Cs3Sm2HoTe6 (C2/m)
functional: r2SCAN+rVV10
atomic volume: 39.5 Å3/atom